crystal	symmetry	method	result
zirconium tin carbide MAX phase	P6<sub>3</sub>/mmc	r2SCAN	unit cell volume (8 atoms) 144.7 Å³; volume per atom 18.09 Å³
SiSn	Pm-3m	r2SCAN	unit cell volume 42.29 Å³; number of atoms in the cell 2
Cu<sub>8</sub>Hg<sub>3</sub>RhSi<sub>4</sub>Te<sub>8</sub>Se<sub>8</sub>	C2	r2SCAN+rVV10	unit cell volume 1553 Å³; number of atoms in the cell 64; volume per atom 24.27 Å³
CsCl-type caesium iodide	-	SevenNet-l3i5+D3(BJ) (machine-learned potential)	unit cell volume (Z = 1) 94.83 Å³
Ba2BiTaO6	Amm2	PBEsol	unit cell volume (Z = 2) 333.8 Å³; volume per atom 16.69 Å³
In<sub>2</sub>NAs	Pm	PET-OMat-S (machine-learned potential)	unit cell volume (Z = 4) 354.7 Å³; volume per atom 22.17 Å³
tetragonal scheelite lutetium orthoniobate	-	HSE06	unit cell volume (Z = 4) 287.8 Å³
Hf<sub>2</sub>ON<sub>2</sub>	C2/c	r2SCAN	unit cell volume (20 atoms) 250.0 Å³; volume per atom 12.50 Å³
YZr5N4	C2/m	r2SCAN	unit cell volume 302.8 Å³; number of atoms in the cell 20; volume per atom 15.14 Å³
LaY<sub>2</sub>Cu	P4mm	LDA	unit cell volume (4 atoms) 103.1 Å³
cubic perovskite potassium metaniobate	-	r2SCAN+D3	unit cell volume (Z = 1) 63.35 Å³
YCuAu<sub>2</sub>	P4/mmm	r2SCAN	unit cell volume (Z = 1) 76.24 Å³; volume per atom 19.06 Å³
KPb<sub>12</sub>MoS<sub>14</sub>	P1	r2SCAN+rVV10	unit cell volume (28 atoms) 722.7 Å³
Pd<sub>10</sub>ZnAg	C2/m	r2SCAN	unit cell volume (24 atoms) 359.0 Å³
ScIn<sub>4</sub>N<sub>5</sub>	I-4m2	LDA	unit cell volume 297.1 Å³; number of formula units Z 2
Ca<sub>4</sub>SiTe<sub>2</sub>	I-42d	r2SCAN+rVV10	unit cell volume 805.3 Å³; number of formula units Z 4
Zn<sub>2</sub>HgS<sub>2</sub>Te	I-4m2	HSE06	unit cell volume 297.6 Å³; number of formula units Z 2
Hf<sub>3</sub>MoC<sub>4</sub>	I4/mmm	r2SCAN+SOC	unit cell volume (Z = 2) 189.2 Å³; volume per atom 11.83 Å³
PbGe<sub>5</sub>	Cm	PBEsol	unit cell volume 308.1 Å³; number of formula units Z 2
LaInGa	P3m1	PBEsol	unit cell volume 77.37 Å³; number of formula units Z 1; volume per atom 25.79 Å³
SnSiGe2C4	I212121	HSE06	unit cell volume (32 atoms) 394.3 Å³
GaInAsSb	Pmm2	PET-OMat-S (machine-learned potential)	unit cell volume (4 atoms) 119.4 Å³
SrPt3O6	Cmmm	r2SCAN	unit cell volume 249.1 Å³; number of formula units Z 2
AcAlN<sub>2</sub>	Cmce	r2SCAN+rVV10	unit cell volume (Z = 8) 482.2 Å³
ordered In0.5Ga0.5AlBP3	P1	PET-OMat-S (machine-learned potential)	unit cell volume 218.1 Å³; number of atoms in the cell 12
AuZn<sub>2</sub>Al<sub>6</sub>	P-62m	HISS	unit cell volume (Z = 1) 148.9 Å³
cesium dibromoiodate(I)	Pbam	r2SCAN+rVV10	unit cell volume (Z = 2) 326.6 Å³
BaCo<sub>2</sub>Al<sub>5</sub>	Immm	r2SCAN	unit cell volume 299.7 Å³; number of formula units Z 2
CuMnRh2O5	P-6m2	r2SCAN+U	unit cell volume 100.9 Å³; number of atoms in the cell 9
Ti<sub>3</sub>Au	Cmcm	HSE06	unit cell volume 269.6 Å³; number of formula units Z 4
potassium antimony hexafluoride	Fm-3m	PBEsol+D3(BJ)	unit cell volume (32 atoms) 723.8 Å³
Re<sub>2</sub>Os<sub>2</sub>Ir	R-3m	r2SCAN	unit cell volume (hexagonal axes) 214.7 Å³; number of atoms in the cell 15; volume per atom 14.31 Å³